Simulation summary

When Mg$_{2}$Co$_{3}$O$_{8}$ in P6$_{3}$mc, no. 186 is calculated with r2SCAN+U, the hole mass (in the ab plane) is 6.5 m_e and the hole mass (along c) is 25 m_e. We ran DFT-r2SCAN on HfRh$_{2}$P$_{2}$ in P-3m1, no. 164 and found that its permittivity at 633 nm (ε1) is 0.82 and its permittivity at 633 nm (ε2) is 13. We ran LDA+SOC on Fe3Ge in Pm-3m (+0.8% biaxial strain in the (001) plane) and found that its magnetic moment is 1.56 μB per atom. As measured, unstrained Fe3Ge (cubic, Pm-3m) has a saturation moment per atom of 1.65 μB. We ran DFT-r2SCAN on Ti$_{4}$V$_{9}$ in R-3m, no. 166 and found that its mean Bader charge (Ti) is 0.98 e and its mean Bader charge (V) is -0.43 e. We ran r2SCAN+rVV10 on Bi2Te2Se on GaS and found that its binding energy is 12.96 meV/Å² and its spacing is 3.548 Å. We ran DFT-r2SCAN on YNiPb in Pnma, no. 62 and found that its formation energy is -0.50 eV per atom. When Pd$_{3}$In$_{2}$S$_{2}$ in R-3m, no. 166 is calculated with DFT-r2SCAN, the unscreened plasma energy of free electrons is 2.50 eV, the least unscreened plasma energy over polarisations is 2.10 eV, the lowest plasmon is 12.48 eV, the sunlight absorbed by an opaque piece is 49 %, the daylight through a 10 nm film is 40 % and the width of hyperbolic range is 0.00 eV. When W on Mo's site in MoTe2 in P-6m2 (site 2h at 1/3 2/3 0.32, in the growth that favours it most) is calculated with r2SCAN+rVV10 with HSE06 band edges (remark: further charges may be stable), the formation energy with Fermi level at valence band top (charge 0) is 0.14 eV. We ran r2SCAN with spin–orbit coupling on VPdPt in Imm2, no. 44 and found that its orbital moments (spins along c, Pd) is 0.005 μB. When La$_{2}$NiSi$_{2}$ in C2/m, no. 12 is calculated with DFT-r2SCAN, the permittivity at 633 nm (ε1) is 4.5 and the permittivity at 633 nm (ε2) is 16. We ran DFT-r2SCAN on Cs2ZnH4 in Pnma and found that its highest polar longitudinal frequency is 1529 cm-1. When γ-TeO2 in P212121 (+4.5% shear strain between [010] and [100]) is calculated with DFT-r2SCAN (remark: doubtful: two programs disagree under PBEsol), the hole mass (harmonic mean over directions) is 3.500 m_e. We ran DFT-r2SCAN on Li$_{4}$BaP$_{2}$ in R-3m, no. 166 and found that its formation energy is -0.94 eV per atom. When Cu$_{3}$NbSe$_{3}$S in R3m, no. 160 is calculated with DFT-r2SCAN, the elastic constant (C11) is 75.4 GPa, the elastic constant (C12) is 22.3 GPa, the elastic constant (C13) is 25.0 GPa, the elastic constant (C33) is 63.8 GPa, the elastic constant (C44) is 29.6 GPa and the elastic constant (C14) is 7.2 GPa. When Li2CaTi3Sb2Te3 in R3m is calculated with DFT-r2SCAN, the bulk modulus is 51 GPa. We ran DFT-r2SCAN on MgRuAl4 in Pmma and found that its interband ε2 (3 eV) is 25 and its interband ε2 (5 eV) is 8.0. When BaPd$_{2}$Zn in Pmmn, no. 59 is calculated with DFT-r2SCAN, the formation energy is -0.60 eV per atom. We ran DFT-r2SCAN on Ho(OH)3 in P63/m and found that its field gradient Vzz (O) is 12.7 ×10²¹ V/m², its field gradient's asymmetry (O) is 0.05, its quadrupole coupling size (O) is 7.86 MHz, its highest NQR line (O) is 2.36 MHz, its field gradient Vzz (H) is 4.50 ×10²¹ V/m² and its field gradient's asymmetry (H) is 0.01. We ran r2SCAN+rVV10 on a cubic lanthanum monotelluride (100)/hexagonal silicon nitride (11-20) junction (remark: this method failed a lab check: work of separation) and found that its work of separation is 2.54 J/m². We ran HSE06 with spin–orbit coupling on the In$_{0.1875}$Al$_{0.125}$Ga$_{0.6875}$As$_{0.5}$P$_{0.5}$–GaAs$_{1-x}$P$_{x}$ (x = 0.1875) heterointerface on a (001) GaAs substrate and found that its electron barrier from the first layer into the second is -0.111 eV, its hole barrier from the first layer into the second is -0.207 eV, its computed first layer's gap is 1.78 eV and its computed second layer's gap is 1.46 eV. When SrCrIrP2 in I-4m2 is calculated with DFT-r2SCAN, the states at the Fermi level per eV per atom of its element (Sr 4d) is 0.22, the states at the Fermi level per eV per atom of its element (Cr 3d) is 0.43, the states at the Fermi level per eV per atom of its element (Ir 5d) is 0.44 and the states at the Fermi level per eV per atom of its element (P 3p) is 0.22. When Mn$_{5}$Pt$_{4}$Au in P4/mmm, no. 123 (FM) is calculated with DFT (LDA), the density of states within about 0.4 eV of the Fermi level is 0.729 states/eV per atom, the spin polarisation near the Fermi level is -30.41 % and the largest spin moment on one atom is 3.756 μB. We ran r2SCAN+rVV10 on LaYPSe in R3m, no. 160 and found that its electrons per atom (filled shells, Se 4p) is 4.6 and its band centre from the Fermi level (filled shells, Se 4p) is -4.38 eV. When CaLaInGa in F-43m, no. 216 is calculated with DFT-r2SCAN, the states at the Fermi level is 0.63 per eV per atom.